Simulation summary

Crystal	Space group	Method	Result
trigonal AgCoIrO₆	P3̄1c	r2SCAN+U	energy above hull (E_hull) 89 meV per atom; D(E_F) 0.46 per eV per atom; Sommerfeld parameter γ from the bare DOS at E_F 9.81 mJ/(mol K²); ρ 7.67 g/cm³; formation energy per atom including spin-orbit coupling -0.696 eV/atom
NaHoPd6O8	Pm-3	r²SCAN	energy above hull (E_hull) 0.0 meV per atom; D(E_F) 0.14 per eV per atom; Sommerfeld parameter γ from the bare DOS at E_F 5.4 mJ/(mol K²); ρ 8.35 g/cm³
orthorhombic VIr₂Zn₂	Cmmm	r²SCAN	energy above hull (E_hull) 65 meV per atom; E_coh per atom 4.74 eV/atom; D(E_F) 0.51 per eV per atom; Sommerfeld parameter γ from the bare DOS at E_F 6.00 mJ/(mol K²); ρ 13.07 g/cm³; formation energy per atom including spin-orbit coupling -0.355 eV/atom
tetragonal NbMnGa₂	P4/mmm	r²SCAN	energy above hull (E_hull) 11 meV per atom; E_coh per atom 4.15 eV/atom; D(E_F) 0.29 per eV per atom; Sommerfeld parameter γ from the bare DOS at E_F 2.72 mJ/(mol K²); ρ 7.76 g/cm³
PdBr3F	C2/m	r²SCAN	energy above hull (E_hull) 76 meV per atom; E_coh per atom 2.31 eV/atom; D(E_F) 0.21 per eV per atom; Sommerfeld parameter γ from the bare DOS at E_F 2.50 mJ/(mol K²); ρ 5.16 g/cm³
rhombohedral Ni₂Pt₃	R3̄m	r²SCAN	energy above hull (E_hull) 0.0 meV per atom; E_coh per atom 5.40 eV/atom; D(E_F) 0.47 per eV per atom; Sommerfeld parameter γ from the bare DOS at E_F 5.50 mJ/(mol K²); ρ 16.85 g/cm³; formation energy per atom including spin-orbit coupling -0.113 eV/atom
cubic ScZrRhIr	F4̄3m	r²SCAN	energy above hull (E_hull) 34 meV per atom; E_coh per atom 6.57 eV/atom; D(E_F) 0.62 per eV per atom; Sommerfeld parameter γ from the bare DOS at E_F 5.88 mJ/(mol K²); ρ 10.4 g/cm³; formation energy per atom including spin-orbit coupling -0.992 eV/atom
monoclinic Hf₂Zr₇Rh₂	C2/m	r²SCAN	energy above hull (E_hull) 116 meV per atom; E_coh per atom 6.00 eV/atom; D(E_F) 1.20 per eV per atom; Sommerfeld parameter γ from the bare DOS at E_F 31.2 mJ/(mol K²); ρ 8.42 g/cm³; formation energy per atom including spin-orbit coupling -0.232 eV/atom
CaGaAl2	Pnma	r²SCAN	energy above hull (E_hull) 21 meV per atom; E_coh per atom 3.39 eV/atom; D(E_F) 0.28 per eV per atom; Sommerfeld parameter γ from the bare DOS at E_F 2.60 mJ/(mol K²); ρ 3.12 g/cm³
tetragonal Ca₃HfPd₄	P4/mmm	r²SCAN	energy above hull (E_hull) 20 meV per atom; E_coh per atom 4.31 eV/atom; D(E_F) 0.44 per eV per atom; Sommerfeld parameter γ from the bare DOS at E_F 8.32 mJ/(mol K²); ρ 7.24 g/cm³; formation energy per atom including spin-orbit coupling -0.676 eV/atom
orthorhombic LaPtGe₂	Immm	r²SCAN	energy above hull (E_hull) 20 meV per atom; E_coh per atom 5.33 eV/atom; D(E_F) 0.31 per eV per atom; Sommerfeld parameter γ from the bare DOS at E_F 2.88 mJ/(mol K²); ρ 9.53 g/cm³; formation energy per atom including spin-orbit coupling -0.985 eV/atom
tetragonal SmAlGe	I4₁md	r²SCAN	energy above hull (E_hull) 0.0 meV per atom; D(E_F) 0.05 per eV per atom; Sommerfeld parameter γ from the bare DOS at E_F 0.36 mJ/(mol K²); ρ 6.41 g/cm³
rhombohedral Sc₂MgHf	R3m	r²SCAN	energy above hull (E_hull) 69 meV per atom; E_coh per atom 3.99 eV/atom; D(E_F) 0.99 per eV per atom; Sommerfeld parameter γ from the bare DOS at E_F 9.32 mJ/(mol K²); ρ 5.11 g/cm³; formation energy per atom including spin-orbit coupling 0.043 eV/atom
tetragonal LaMnGa₆	P4/mmm	r²SCAN	energy above hull (E_hull) 31 meV per atom; E_coh per atom 3.41 eV/atom; D(E_F) 0.31 per eV per atom; Sommerfeld parameter γ from the bare DOS at E_F 5.84 mJ/(mol K²); ρ 6.70 g/cm³
tetragonal BaSrIr₂N₂	P4̄m2	r²SCAN	energy above hull (E_hull) 20 meV per atom; E_coh per atom 5.30 eV/atom; D(E_F) 0.30 per eV per atom; Sommerfeld parameter γ from the bare DOS at E_F 4.26 mJ/(mol K²); ρ 8.99 g/cm³; formation energy per atom including spin-orbit coupling -0.682 eV/atom
cubic Ba₃SrNi	Pm3̄m	r²SCAN	energy above hull (E_hull) 83 meV per atom; E_coh per atom 2.46 eV/atom; D(E_F) 0.78 per eV per atom; Sommerfeld parameter γ from the bare DOS at E_F 9.15 mJ/(mol K²); ρ 3.72 g/cm³
monoclinic LaAm₅N₆	C2/m	r²SCAN	energy above hull (E_hull) 15 meV per atom; E_coh per atom 5.00 eV/atom; D(E_F) 0.79 per eV per atom; Sommerfeld parameter γ from the bare DOS at E_F 22.2 mJ/(mol K²); ρ 12.38 g/cm³; formation energy per atom including spin-orbit coupling -1.416 eV/atom
monoclinic Sr₂EuReO₆	C2/m	r²SCAN	energy above hull (E_hull) 15 meV per atom; E_coh per atom 5.77 eV/atom; D(E_F) 0.51 per eV per atom; Sommerfeld parameter γ from the bare DOS at E_F 12.1 mJ/(mol K²); ρ 7.04 g/cm³; formation energy per atom including spin-orbit coupling -2.732 eV/atom
Fr2TlCuI6	Fm-3m	r2SCAN+rVV10	energy above hull (E_hull) 22 meV per atom; D(E_F) 0.38 per eV per atom; Sommerfeld parameter γ from the bare DOS at E_F 9.0 mJ/(mol K²); ρ 6.10 g/cm³; formation energy per atom including spin-orbit coupling -0.877 eV/atom
tetragonal Sr₂Pt₄Ga₃As	P4̄m2	r²SCAN	energy above hull (E_hull) 57 meV per atom; E_coh per atom 4.69 eV/atom; D(E_F) 0.36 per eV per atom; Sommerfeld parameter γ from the bare DOS at E_F 8.6 mJ/(mol K²); ρ 10.39 g/cm³; formation energy per atom including spin-orbit coupling -0.890 eV/atom
tetragonal Pd₆Ga₂Al	P4₂/mnm	r²SCAN	energy above hull (E_hull) 44 meV per atom; E_coh per atom 4.43 eV/atom; D(E_F) 0.31 per eV per atom; Sommerfeld parameter γ from the bare DOS at E_F 6.57 mJ/(mol K²); ρ 10.28 g/cm³
tetragonal Rh₂PtZn₃	P4/mmm	r²SCAN	energy above hull (E_hull) 19 meV per atom; E_coh per atom 4.01 eV/atom; D(E_F) 0.33 per eV per atom; Sommerfeld parameter γ from the bare DOS at E_F 4.74 mJ/(mol K²); ρ 12.22 g/cm³; formation energy per atom including spin-orbit coupling -0.504 eV/atom
tetragonal Ru₂ZnSi₂	P4/mbm	r²SCAN	energy above hull (E_hull) 109 meV per atom; E_coh per atom 5.11 eV/atom; D(E_F) 0.36 per eV per atom; Sommerfeld parameter γ from the bare DOS at E_F 4.25 mJ/(mol K²); ρ 7.94 g/cm³
orthorhombic Y₆RhPt₅	Immm	r²SCAN	energy above hull (E_hull) 62 meV per atom; E_coh per atom 6.09 eV/atom; D(E_F) 0.45 per eV per atom; Sommerfeld parameter γ from the bare DOS at E_F 12.6 mJ/(mol K²); ρ 10.64 g/cm³; formation energy per atom including spin-orbit coupling -1.180 eV/atom
rhombohedral Y₄AgZnAl₂	R3̄m	r²SCAN	energy above hull (E_hull) 17 meV per atom; E_coh per atom 3.90 eV/atom; D(E_F) 0.72 per eV per atom; Sommerfeld parameter γ from the bare DOS at E_F 13.60 mJ/(mol K²); ρ 5.12 g/cm³
rhombohedral PbTc₂O₆	R3̄m	r²SCAN	energy above hull (E_hull) 10 meV per atom; E_coh per atom 5.16 eV/atom; D(E_F) 0.19 per eV per atom; Sommerfeld parameter γ from the bare DOS at E_F 4.14 mJ/(mol K²); ρ 7.24 g/cm³; formation energy per atom including spin-orbit coupling -1.532 eV/atom
tetragonal Ba₂Pd₄CuSn₃	P4̄m2	r²SCAN	energy above hull (E_hull) 59 meV per atom; E_coh per atom 4.03 eV/atom; D(E_F) 0.51 per eV per atom; Sommerfeld parameter γ from the bare DOS at E_F 12.1 mJ/(mol K²); ρ 7.91 g/cm³; formation energy per atom including spin-orbit coupling -0.616 eV/atom
rhombohedral Sc₄RhZn₂Al	R3̄m	r²SCAN	energy above hull (E_hull) 10 meV per atom; E_coh per atom 4.10 eV/atom; D(E_F) 0.54 per eV per atom; Sommerfeld parameter γ from the bare DOS at E_F 10.24 mJ/(mol K²); ρ 5.03 g/cm³
tetragonal Sr₂Cu₄BiAs₃	P4̄m2	r²SCAN	energy above hull (E_hull) 65 meV per atom; E_coh per atom 3.53 eV/atom; D(E_F) 0.26 per eV per atom; Sommerfeld parameter γ from the bare DOS at E_F 6.2 mJ/(mol K²); ρ 7.15 g/cm³; formation energy per atom including spin-orbit coupling -0.513 eV/atom
orthorhombic Hf₃In₅	Cmmm	r²SCAN	energy above hull (E_hull) 49 meV per atom; E_coh per atom 4.09 eV/atom; D(E_F) 0.44 per eV per atom; Sommerfeld parameter γ from the bare DOS at E_F 8.32 mJ/(mol K²); ρ 10.62 g/cm³; formation energy per atom including spin-orbit coupling -0.207 eV/atom
NiAuSb4	P21/c	r²SCAN	energy above hull (E_hull) 11 meV per atom; E_coh per atom 3.16 eV/atom; D(E_F) 0.49 per eV per atom; Sommerfeld parameter γ from the bare DOS at E_F 6.90 mJ/(mol K²); ρ 9.02 g/cm³; formation energy per atom including spin-orbit coupling -0.122 eV/atom
cubic ScMgPtIn	F4̄3m	r²SCAN	energy above hull (E_hull) 115 meV per atom; E_coh per atom 4.18 eV/atom; D(E_F) 0.49 per eV per atom; Sommerfeld parameter γ from the bare DOS at E_F 4.60 mJ/(mol K²); ρ 8.39 g/cm³; formation energy per atom including spin-orbit coupling -0.716 eV/atom